Simulation summary

| Crystal | Space group | Case | experimental value | Method | Remark | Result |
|---|---|---|---|---|---|---|
| TlGaSe2 (thallium gallium diselenide) | I4/mcm | - | TlGaSe2 (C2/c): band gap 1.93 eV | HSE | - | calculated bandgap 0.9 eV |
| NaScZr2B5 | P-3m1 | - | - | r²SCAN | - | area-averaged γ of the equilibrium crystal shape (ECS) 0.89 J/m2; proportion of the equilibrium particle surface occupied by the dominant facet type 74 %; degree of elongation of the equilibrium particle shape 1 |
| Ba2Ag | C2/m | - | - | r²SCAN | - | product of resistivity and electron mean free path along the least favourable axis 39.3 ×10⁻¹⁶ Ω m²; spin polarization of the current -1 % |
| Sn2AsS | R-3m | -1.2% uniaxial strain along [11-20] | - | PET-OMat-S (machine-learned potential) | - | lowest zone-center optical phonon frequency (negative if imaginary) 27.06 cm^-1 |
| CrTiF6 | I4/mmm | - | - | r2SCAN+U | - | ⟨q_Bader⟩(Cr) 1.71 e; ⟨q_Bader⟩(Ti) 2.59 e; ⟨q_Bader⟩(F) -0.72 e |
| Pb3TiO5 | Pmmn | - | - | r2SCAN+rVV10 | - | elastic shear modulus 27 GPa; elastic modulus (E) 69 GPa |
| Hf3ZrO8 | P1 | - | - | r²SCAN | - | elastic shear modulus 100 GPa; elastic modulus (E) 258 GPa |
| HfSnO4 | Cmmm | interstitial tin | - | r2SCAN with HSE06 band edges | further charges may be stable | E(4+/2+) - E_VBM 2.88 eV; E_CBM - E(4+/2+) 1.24 eV; E(2+/0) - E_VBM 3.66 eV |
| MgCd3S2Se2 | R3m | - | - | r2SCAN+rVV10 | - | mean atomic volume 21 Å³ per atom |
| Ag3AuCd2O8 | P-1 | -2.4% biaxial strain in the (010) plane | - | r²SCAN | - | strain energy 9.072 meV per atom; ⟨σ∥⟩ (tension positive) -4.726 GPa |
| Ti3InN2 | P6_3/mmc | - | - | r²SCAN | - | density 6.256 g/cm^3; average nearest-neighbor distance ⟨dNN⟩ 2.230 angstrom; unit-cell parameter a 3.052 angstrom; c lattice constant 18.85 angstrom; mean distance d_avg of the 12 nearest atoms from the In site 3.015 angstrom |
| RuRh4Al5 | P4/m | - | - | r²SCAN | - | density 8.161 g/cm^3; average nearest-neighbor distance ⟨dNN⟩ 2.558 angstrom; unit-cell parameter a 6.645 angstrom; c lattice constant 2.984 angstrom; mean distance d_avg of the 8 nearest atoms from the Ru site 2.548 angstrom |
| clathrate-I Ba4Au3Ge20 | - | - | - | PBE+D3 | - | heat of formation -0.4 eV atom⁻¹ |
| ScMgAg2 | Fm-3m | - | - | r²SCAN | - | N(EF) 0.61 per eV per atom |
| Fe5Ge | P-3m1 | +1% biaxial strain in the (11-20) plane, other dimensions held | - | r²SCAN | - | magnetic moment per atom 2.1 μB per atom |
| Tl2FeF6 | P-1 | - | - | r2SCAN+U | - | DOS at EF with SOC 0.15 per eV per atom |